Calculated properties

Compound	Space group	Method	Result
CuZnSe2	Pmn2_1	r²SCAN	unscreened plasma energy of free electrons 3.21 eV; least unscreened plasma energy over polarisations 2.77 eV; lowest plasmon 2.03 eV; width of clear window above plasmon 0.00 eV; plasmonic quality −ε1/ε2 at 633 nm 0.24; sunlight absorbed by an opaque piece 59 %
La3Cu2In3	C2/m	r²SCAN	unscreened plasma energy of free electrons 2.79 eV; least unscreened plasma energy over polarisations 2.23 eV; lowest plasmon 11.71 eV; plasmonic quality −ε1/ε2 at 633 nm 0.24; sunlight absorbed by an opaque piece 41 %; daylight through a 10 nm film 26 %
CaMg5Pt2	Immm	r²SCAN	unscreened plasma energy of free electrons 5.37 eV; least unscreened plasma energy over polarisations 5.15 eV; lowest plasmon 8.76 eV; plasmonic quality −ε1/ε2 at 633 nm 1.2; sunlight absorbed by an opaque piece 26 %; daylight through a 10 nm film 36 %
Th5Sb4As	R-3m	r2SCAN+rVV10	unscreened plasma energy of free electrons 3.66 eV; least unscreened plasma energy over polarisations 3.30 eV; lowest plasmon 11.30 eV; sunlight absorbed by an opaque piece 55 %; daylight through a 10 nm film 53 %; width of hyperbolic range 0.00 eV
Sc3RuRh2Ga3	P-62m	r²SCAN	unscreened plasma energy of free electrons 3.47 eV; least unscreened plasma energy over polarisations 3.19 eV; lowest plasmon 14.39 eV; sunlight absorbed by an opaque piece 45 %; daylight through a 10 nm film 27 %; width of hyperbolic range 0.00 eV
Sr2Ag3AlGe4	P-4m2	r²SCAN	unscreened plasma energy of free electrons 4.44 eV; least unscreened plasma energy over polarisations 1.68 eV; lowest plasmon 13.13 eV; sunlight absorbed by an opaque piece 45 %; daylight through a 10 nm film 30 %; width of hyperbolic range 0.30 eV
Sc5P4O	I4	r²SCAN	unscreened plasma energy of free electrons 3.19 eV; least unscreened plasma energy over polarisations 2.94 eV; lowest plasmon 1.00 eV; width of clear window above plasmon 0.00 eV; sunlight absorbed by an opaque piece 61 %; daylight through a 10 nm film 38 %
Y2RuZn4	P4/nmm	r²SCAN	unscreened plasma energy of free electrons 1.93 eV; lowest plasmon 13.98 eV; sunlight absorbed by an opaque piece 44 %; daylight through a 10 nm film 19 %; width of hyperbolic range 0.00 eV; mean interband ε2 from 800 to 2500 nm 29
Au2SbTe	R-3m	r²SCAN	unscreened plasma energy of free electrons 8.26 eV; least unscreened plasma energy over polarisations 8.12 eV; lowest plasmon 7.39 eV; plasmonic quality −ε1/ε2 at 633 nm 1.2; sunlight absorbed by an opaque piece 20 %; daylight through a 10 nm film 23 %
Ca2Pt3AuGa4	P-4m2	r²SCAN	unscreened plasma energy of free electrons 4.98 eV; least unscreened plasma energy over polarisations 3.77 eV; lowest plasmon 12.23 eV; plasmonic quality −ε1/ε2 at 633 nm 1.1; sunlight absorbed by an opaque piece 29 %; daylight through a 10 nm film 36 %
TaW2MoB4	Pmm2	r²SCAN	unscreened plasma energy of free electrons 6.09 eV; least unscreened plasma energy over polarisations 5.70 eV; plasmonic quality −ε1/ε2 at 633 nm 0.22; sunlight absorbed by an opaque piece 35 %; daylight through a 10 nm film 24 %; width of hyperbolic range 0.00 eV
TiCoPtIn	F-43m	r²SCAN	unscreened plasma energy of free electrons 2.02 eV; lowest plasmon 13.84 eV; interband onset 0.74 eV; sunlight absorbed by an opaque piece 49 %; daylight through a 10 nm film 19 %; mean interband ε2 from 800 to 2500 nm 15
Ba8PdPt3	R-3m	r2SCAN+rVV10	unscreened plasma energy of free electrons 2.51 eV; plasmonic quality −ε1/ε2 at 633 nm 0.11; sunlight absorbed by an opaque piece 55 %; daylight through a 10 nm film 50 %; width of hyperbolic range 0.00 eV
Ni2Pt3Au	P4/mmm	r²SCAN	unscreened plasma energy of free electrons 6.43 eV; least unscreened plasma energy over polarisations 5.79 eV; plasmonic quality −ε1/ε2 at 633 nm 0.63; sunlight absorbed by an opaque piece 27 %; daylight through a 10 nm film 20 %; width of hyperbolic range 0.00 eV
CrPdP	P-62m	r²SCAN	unscreened plasma energy of free electrons 2.49 eV; least unscreened plasma energy over polarisations 2.22 eV; lowest plasmon 18.69 eV; sunlight absorbed by an opaque piece 50 %; daylight through a 10 nm film 24 %; width of hyperbolic range 0.00 eV
AuGeTe	Pmn2_1	r2SCAN+rVV10	unscreened plasma energy of free electrons 3.71 eV; least unscreened plasma energy over polarisations 1.42 eV; lowest plasmon 1.11 eV; width of clear window above plasmon 0.00 eV; sunlight absorbed by an opaque piece 51 %; daylight through a 10 nm film 19 %
Ba2Pt4Zn3Sn	P-4m2	r²SCAN	unscreened plasma energy of free electrons 4.35 eV; least unscreened plasma energy over polarisations 2.41 eV; lowest plasmon 11.59 eV; plasmonic quality −ε1/ε2 at 633 nm 0.56; sunlight absorbed by an opaque piece 38 %; daylight through a 10 nm film 35 %
SrIr2Zn2	I4/mmm	r²SCAN	unscreened plasma energy of free electrons 2.19 eV; least unscreened plasma energy over polarisations 1.74 eV; lowest plasmon 13.09 eV; sunlight absorbed by an opaque piece 45 %; daylight through a 10 nm film 16 %; width of hyperbolic range 0.00 eV
Ba3Ag9Zn2	Immm	r²SCAN	unscreened plasma energy of free electrons 3.63 eV; least unscreened plasma energy over polarisations 2.66 eV; lowest plasmon 7.45 eV; plasmonic quality −ε1/ε2 at 633 nm 0.82; sunlight absorbed by an opaque piece 33 %; daylight through a 10 nm film 38 %
Y6AlSe3S2	C2/m	r²SCAN	unscreened plasma energy of free electrons 3.54 eV; least unscreened plasma energy over polarisations 2.77 eV; lowest plasmon 16.78 eV; plasmonic quality −ε1/ε2 at 633 nm 0.30; sunlight absorbed by an opaque piece 49 %; daylight through a 10 nm film 54 %
Pd7ZnSb2	I4/mmm	r²SCAN	unscreened plasma energy of free electrons 5.28 eV; least unscreened plasma energy over polarisations 4.69 eV; plasmonic quality −ε1/ε2 at 633 nm 0.40; sunlight absorbed by an opaque piece 36 %; daylight through a 10 nm film 25 %; width of hyperbolic range 0.00 eV
ScRhCuAl	F-43m	r²SCAN	unscreened plasma energy of free electrons 5.52 eV; lowest plasmon 15.18 eV; plasmonic quality −ε1/ε2 at 633 nm 0.46; sunlight absorbed by an opaque piece 41 %; daylight through a 10 nm film 49 %; mean interband ε2 from 800 to 2500 nm 30
YbPdIn2	Cmcm	r²SCAN	unscreened plasma energy of free electrons 4.08 eV; least unscreened plasma energy over polarisations 3.87 eV; lowest plasmon 11.42 eV; plasmonic quality −ε1/ε2 at 633 nm 0.21; sunlight absorbed by an opaque piece 38 %; daylight through a 10 nm film 27 %
CaYS2	P4/mmm	r²SCAN	unscreened plasma energy of free electrons 4.97 eV; least unscreened plasma energy over polarisations 4.73 eV; lowest plasmon 2.25 eV; width of clear window above plasmon 1.76 eV; plasmonic quality −ε1/ε2 at 633 nm 1.3; sunlight absorbed by an opaque piece 43 %